Simulation summary

r²SCAN+U predicts that PbMgMn2F8 (lead magnesium manganese fluoride) (Cmmm) has a mean atomic volume of 14.1 Å^3/atom.

N12 gives Sr3C (strontium carbide) (Cmme) (at p = 1.5 GPa) a mean atomic volume of 32.5 Å^3/atom.

r²SCAN with HSE06 band edges gives interstitial H in luzonite-type InGa3P4 (P-43m) (in the growth that favours it most) a formation energy at the VBM for charge state +1 of 1.05 eV and a formation energy at the VBM for charge state -1 of 3.65 eV.

r²SCAN+rVV10 gives InGa2AlO6 (P-1) a ΔHf of -2.37 eV/atom.

r²SCAN gives SrBON (P2_1/c) an energy separation ΔE to the next valence band of 0.00 eV.

r²SCAN+rVV10 predicts that a-Bi0.5Ta0.5O2 (remark: a learned potential made the glass) has an electronic dielectric constant of 4.72 and an ε_static of 27.5.

r²SCAN predicts that the Sc-Cu-Al compound ScCu4Al (F-43m) has a G of 66.8 GPa, a Young's modulus E of 172 GPa, a lateral contraction ratio ν of 0.29, a calculated density of 6.62 g/cm^3, a bulk modulus (K) of 135 GPa and an AU of 0.24.

r²SCAN predicts that the (10-11) surface plane of La-Pd-Ga compound LaPd2Ga3 (P6/mmm) (top layer half a plane of Pd, then Ga and, on the other side, top layer half a plane of Pd, then LaGa2) has an average surface energy of 1.32 J/m^2 and a half the trace of the mean surface stress tensor (tensile positive) of 1.1 N/m.

PBEsol predicts that full-Heusler MnCo2Al has a near-Fermi-level density of states (DOS, window half-width ≈ 0.4 eV) of 0.717 states/eV per atom, a DOS spin polarization near EF of 68.15 %, a largest on-site spin moment of 2.604 μB, a spin-orbit-induced magnetic anisotropy energy (positive for an easy axis) of 0.000 meV atom⁻¹, a uniaxial magnetocrystalline anisotropy constant Ku (positive for easy axis) of 0.000 MJ/m³ and an orbital moment m_orb of the most strongly magnetic element of 0.015 μB.

LDA gives YGaBr6 (yttrium gallium bromide) (Fm-3m) a minimum optical phonon frequency ω_min at the Γ point (imaginary modes negative) of -45.94 cm-1.

r²SCAN+rVV10 predicts that NbRuSb (110) (F-43m) covered by LaRh2 (110) (Fd-3m) (remark: this method failed a lab check: work of separation) has an ideal work of separation (W_sep) of 3.17 J/m^2.

r²SCAN gives Hf2TiPd4Sb4 (hafnium titanium palladium antimonide) (I-42m) a m*_DOS (electrons) of 2.2 m_e, a conduction band effective density of states Nc at 300 K of 8.2e+19 cm^-3, a spacing of the two lowest CBs of 0.00 eV, a mh* of 0.57 m_e, a valence band DOS mass of 1.8 m_e and an effective valence band density of states (300 K) of 5.8e+19 cm^-3.

r²SCAN predicts that Fe5SiB2 (I4/mcm) has a ∂Pa/∂T at constant strain at 300 K of 5.1 MPa/K, a thermal pressure slope ∂Pth/∂T along b at 300 K of 5.1 MPa/K and a thermal pressure coefficient along the c axis at 300 K of 4.2 MPa/K.

PBEsol predicts that WNb2Al9 (Fmmm) (remark: without LO-TO splitting) has a top zone-centre optical mode of 392 cm-1.

HSE06 predicts that Rb4NaCu3F12 (rubidium sodium copper fluoride) (I4/mmm) has a calculated energy gap of 1.61 eV.

r²SCAN predicts that the Sc-Co-Pt compound Sc2Co3Pt (R-3m) has a principal component of the electric field gradient at the scandium site of 0.58 ×10²¹ V/m², an asymmetry parameter of the electric field gradient at Sc of 0.00, a magnitude of CQ(Sc) of 3.07 MHz, a max. NQR freq. (Sc) of 0.658 MHz, a principal component of the electric field gradient at the cobalt site of -3.99 ×10²¹ V/m² and an asymmetry parameter of the electric field gradient at Co of 0.64.

r²SCAN+rVV10 gives NaIn5Te6 (P-3m1) a ΔHf of -0.51 eV/atom.

r²SCAN+rVV10 predicts that Bi2GeTe4 (0001) (R-3m) covered by ScAl3 (111) (Pm-3m) has a shortest interatomic distance across the interface of 2.85 Å and an interface dipole potential step ΔV of 0.0330 eV.

r²SCAN+rVV10 predicts that ZnO (10-10) (P6_3mc) covered by Al (100) (Fm-3m) has a shortest interatomic distance across the interface of 1.82 Å and an interface dipole potential step ΔV of -0.140 eV.

PBEsol+DMFT gives Rb2CuBr3Cl (Amm2) (remark: not the ground state) a calculated energy gap of 0.00 eV.

PBEsol gives InGa2Al2As5 (Cm) a near-Fermi-level density of states (DOS, window half-width ≈ 0.4 eV) of 0.459 states/eV per atom.

r²SCAN+U predicts that Rb3CaMn2F9 (rubidium calcium manganese fluoride) (P-3m1) has a ΔHf of -3.27 eV/atom.

HSE06 gives the (101) surface plane of Zn2SnSiAs4 (I-4) (top layer half a plane of Zn, then As, from the bulk band edges) an E_vac − E_CBM of 3.85 eV.

r²SCAN gives the Y-Mg-Fe compound Y2Mg2Fe (I4/mmm) a principal component of the electric field gradient at the iron site of -7.06 ×10²¹ V/m² and an asymmetry parameter of the electric field gradient at Fe of 0.00.